{"compound": "Ti8MnCu3", "space_group": "No. 123", "method": "r2SCAN", "nearest-neighbour bond length d(Ti–Cu) [Å]": 2.69, "nearest-neighbour bond length d(Ti–Mn) [Å]": 2.79}
{"compound": "Co5ZnAl4", "space_group": "No. 123", "method": "r2SCAN", "nearest-neighbour bond length d(Co–Al) [Å]": 2.43, "nearest-neighbour bond length d(Co–Zn) [Å]": 2.48}